Cr1 O6 Ti3 (P1) | r2SCAN+U | cell volume V: 105.3 Å³ | number of atoms in the cell: 10
Ga1 Ir1 Ru1 V1 (F-43m) | rSCAN | cell volume V (16 atoms): 217.8 Å³